Calculated properties

Compound  Space group  Case  Functional  Remark  Defect formation energy with EF halfway between the VBM and CBM [eV]
CuGaTeS  Cc  F on S's site, in the growth that favours it most  r²SCAN with HSE06 band edges  -  1.71
CdS  P6₃mc, #186  point defect Cl_{S}, site 2b at 1/3 2/3 0.44, in the growth that favours it most  r²SCAN+rVV10 with HSE06 band edges  -  -0.17
CuZn₂InSe₄  I4̄2m, #121  point defect V_{Zn}, in the growth that favours it most  r²SCAN with HSE06 band edges  further charges may be stable  0.91
B4 ZnO  -  point defect Liᵢ, in the growth that favours it most  r²SCAN with HSE06 band edges  -  -0.25
Cd₂ZnO₃  Imm2, #44  point defect F_{O}, site 4d at 0 0.15 0.78, in the growth that favours it most  r²SCAN with HSE06 band edges  further charges may be stable; Its formation energy is below zero at every Fermi level, so either the crystal takes up this defect in bulk, or a competing phase that would limit it isn't listed  -1.08
half-Heusler ScNiSb  F-43m  Te on Sb's site, in the growth that favours it most  r²SCAN with HSE06 band edges  -  0.23
CuAlSeS  I2₁2₁2₁, #24  point defect S_{Se}, in the growth that favours it most  r²SCAN with HSE06 band edges  -  0.02
double perovskite Sr₂YTaO₆  -  point defect Sr_{Y}, in the growth that favours it most  r²SCAN with HSE06 band edges  -  -0.06
β-ThCl₄  -  point defect Thᵢ, in the growth that favours it most  r²SCAN+rVV10 with HSE06 band edges  From another starting structure this defect rearranged the whole cell, so a lower form exists, its energies are upper limits, and its levels may be wrong  -1.73
Ca4SiN4  P21/c  interstitial Ca, in the growth that favours it most  r²SCAN with HSE06 band edges  further charges may be stable  2.15
BeCdGe2P4  I-4  Cd vacancy, in the growth that favours it most  r²SCAN with HSE06 band edges  further charges may be stable  1.78
Cu₂ZnSnSe₃S  P1, #1  point defect Li_{Zn}, in the growth that favours it most  r²SCAN with HSE06 band edges  -  0.19
ordered AlSb₀.₂₅As₀.₇₅  P4̄3m, #215  point defect Hᵢ, in the growth that favours it most  r²SCAN+rVV10 with HSE06 band edges  -  1.77
Sr₂ZnS₃  Pnma, #62  point defect Pm_{Sr}, site 4c at 0.08 0.25 0.21, in the growth that favours it most  r²SCAN with HSE06 band edges  further charges may be stable  -0.42
grossite CaAl₄O₇  -  point defect Oᵢ, in the growth that favours it most  r²SCAN with HSE06 band edges  further charges may be stable  2.00
Ag2ZnGeSe4  I-4  Tm on Ag's site, site 2c at 0 0.5 0.25, in the growth that favours it most  r²SCAN with HSE06 band edges  further charges may be stable  1.76
Zr2SeS3  C2/m  Nb on Zr's site, site 4i at 0.25 0 0.12, in the growth that favours it most  r²SCAN+rVV10 with HSE06 band edges  -  0.52
HfZrO4  P-4m2  F on O's site, site 2g at 0 0.5 0.2, in the growth that favours it most  r²SCAN with HSE06 band edges  further charges may be stable  -1.61
AgCd₂GaS₄  I4̄2m, #121  point defect Li_{Cd}, in the growth that favours it most  r²SCAN with HSE06 band edges  further charges may be stable  0.28
SbPS₄  P1̄, #2  point defect Sbᵢ, in the growth that favours it most  r²SCAN+rVV10 with HSE06 band edges  further charges may be stable  1.73
Cu₂AlBSe₄  I4̄, #82  point defect Eu_{Cu}, site 2c at 0 0.5 0.25, in the growth that favours it most  r²SCAN with HSE06 band edges  further charges may be stable  3.12
C₁₅H₁₀Cl₂O  P1̄, #2  point defect F_{O}, in equilibrium with the phases into which the crystal would decompose  r²SCAN+rVV10 with HSE06 band edges  further charges may be stable  -0.05
AgMgGaSe₃  Cm, #8  point defect Mg_{Ga}, in the growth that favours it most  r²SCAN+rVV10 with HSE06 band edges  further charges may be stable  0.15
BaLa2ZnS5  I4/mcm  La vacancy, in the growth that favours it most  r²SCAN with HSE06 band edges  further charges may be stable  1.09